Computed values

With r2SCAN+U, we obtain for NaMoO2 (space group #194) (temperature: 300) a share of the heat-carrying phonons' scattering that is by four-phonon collisions at 300 K by the Boltzmann equation in r2SCAN+U of 10.1 % and a free path beyond which half of the heat is carried at 300 K by the Boltzmann equation in r2SCAN+U of 32.2 nm.